- Ba2 S5 Sn1 Zn1 (Cmc21), 119Sn Mössbauer spectrum: r2SCAN+rVV10 chemical isomer shift of tin relative to SnO2 or CaSnO3 1.20 mm/s, quadrupole splitting (QS) at the Sn site 0.99 mm/s, tin electric field gradient (Vzz) -11.8 ×10²¹ V/m², asymmetry parameter of the electric field gradient at Sn 0.32
- Pb3ZnSe4 (P4/mmm): PBEsol formation energy -0.4 eV atom⁻¹